MgZrAs2Se6 in R3
functional: r2SCAN+rVV10
unit-cell volume (hexagonal axes): 726.0 Å³
number of atoms in the cell: 30

La2I3 in P-3m1
functional: r2SCAN+rVV10
unit-cell volume (Z = 1): 182.8 Å³

ZnBe5N4 in P3m1
functional: DFT (r2SCAN)
unit-cell volume (Z = 1): 74.70 Å³

BaSrTi2O6 (BST50) in Cm
functional: SevenNet-0+D3(BJ) (machine-learned potential)
unit-cell volume (20 atoms): 251.4 Å³
volume per atom: 12.57 Å³

Ca3Al in P-6m2
functional: DFT-LDA
unit-cell volume (Z = 1): 129.8 Å³

cubic potassium tantalate
functional: DFT (r2SCAN)
unit-cell volume (5 atoms): 63.80 Å³

Au6Zn8Sn in R-3
functional: DFT (r2SCAN)
unit-cell volume (hexagonal axes): 804.2 Å³
number of atoms in the cell: 45
volume per atom: 17.87 Å³

BaMnGe in P4/nmm
functional: SevenNet-l3i5 (machine-learned potential)
remark: doubtful: it relaxed to a cell whose proportions differ from the given one's by over 8%
unit-cell volume: 180.9 Å³
number of atoms in the cell: 6

PtOS in P4/nmm
functional: PET-OMat-S (machine-learned potential)
unit-cell volume (Z = 2): 77.25 Å³
volume per atom: 12.88 Å³

Fe2Cr3O12 in P2_1/c
functional: r2SCAN+U
unit-cell volume: 975.8 Å³
number of atoms in the cell: 68

Mg2Pd3Sn in P-3m1
functional: DFT (PBEsol)
unit-cell volume (Z = 1): 96.98 Å³

SiO2 (silica) in I-4
functional: MACE-MPA-0 (machine-learned potential)
remark: doubtful
unit-cell volume: 397.3 Å³
number of formula units Z: 8

SrZr3O6 in R32
functional: DFT (PBEsol)
unit-cell volume (hexagonal axes, 30 atoms): 389.7 Å³

InBSb2 in R3m
functional: DFT (PBEsol)
unit-cell volume (hexagonal axes): 306.8 Å³
number of formula units Z: 3

C2GeSi in R3m
functional: DFT (PBEsol)
unit-cell volume (hexagonal axes): 134.5 Å³
number of formula units Z: 3

Rb2CdFCl3 in Immm
functional: hybrid DFT (HSE06)
unit-cell volume (Z = 2): 394.5 Å³

Pt15TcS16 in C2/m
functional: DFT (r2SCAN)
unit-cell volume: 1107 Å³
number of atoms in the cell: 64
volume per atom: 17.30 Å³

BaSrZn3O5 in Amm2
functional: DFT-LDA
unit-cell volume (Z = 2): 281.5 Å³

Li2Ge2S5 in Pmm2
functional: r2SCAN+rVV10
unit-cell volume: 375.8 Å³
number of formula units Z: 2
volume per atom: 20.88 Å³

Nd(OH)3·H2O in P2_1/m
functional: r2SCAN+rVV10
unit-cell volume (Z = 2): 179.4 Å³

RbTlF2 in Fd-3m
functional: DFT (r2SCAN)
unit-cell volume: 1405 Å³
number of atoms in the cell: 64
volume per atom: 21.95 Å³

SnSiO4 in P2_1
functional: MACE-MPA-0 (machine-learned potential)
unit-cell volume: 188.8 Å³
number of formula units Z: 2
volume per atom: 15.73 Å³

Ni7GaGe2 in I4/mmm
functional: DFT (r2SCAN)
unit-cell volume: 245.8 Å³
number of formula units Z: 2

PbZrS2F2 in P4mm
functional: DFT-LDA
unit-cell volume: 96.44 Å³
number of atoms in the cell: 6
volume per atom: 16.07 Å³

WFe5Al4 in P4/mmm
functional: DFT (PBEsol)
unit-cell volume (10 atoms): 118.0 Å³

LaAcIn in P6_3/mmc
functional: DFT (r2SCAN)
unit-cell volume (Z = 2): 210.7 Å³

LiAlMo2N4 in Pnnm
functional: DFT (r2SCAN)
unit-cell volume (Z = 2): 144.0 Å³

NaYTe4O10 in P4_2/nbc
functional: HSE06+D3
unit-cell volume: 1039 Å³
number of atoms in the cell: 64

LiCaMgPd13Si2 in P4mm
functional: DFT (r2SCAN)
unit-cell volume (18 atoms): 278.8 Å³

Ta3RhFe2Al3 in P-62m
functional: MACE-MPA-0 (machine-learned potential)
unit-cell volume (Z = 1): 132.4 Å³

LaPtP in I41md
functional: DFT (r2SCAN)
unit-cell volume (Z = 4): 254.6 Å³
volume per atom: 21.22 Å³

Ca4Al2Si2O11 in Cc
functional: DFT (r2SCAN)
unit-cell volume: 818.5 Å³
number of formula units Z: 4
volume per atom: 10.77 Å³